| compound | symmetry | theory | unit cell volume (hexagonal axes, 30 atoms) [Å³] |
|---|---|---|---|
| K5H4Cl | #166 | TPSS | 753.2 |